Calculations on rhombohedral mercury vanadium fluoride HgVF6 in R-3, No. 148 with r2SCAN meta-GGA yield a hole mass (along c) of 46 m_e.

Calculations on tetragonal silver aluminum telluride AgAl5Te8 in P-42m, No. 111 with r2SCAN+rVV10 yield a hole mass (in the ab plane) of 0.52 m_e and a hole mass (along c) of 26 m_e.

Calculations on Ca6SeS5 in C2/m with r2SCAN meta-GGA yield a hole mass (at 3° from [10−1]) of 0.89 m_e and a hole mass (across that direction) of 0.87 m_e.